Within r2SCAN+U+rVV10, TlNiRhCl6 (P312) is found to have an electron effective mass in the ab plane of 3.1 m0 and a conduction-band effective mass along c of 1.6 m0.